HSE06 hybrid DFT gives Bi4CdO9 (No. 13) a calculated minimum direct band gap of 2.49 eV.
HSE06 hybrid DFT gives TlNiCo3O8 (No. 12) a calculated minimum direct band gap of 1.47 eV and a calculated SOC-corrected band gap of 1.26 eV.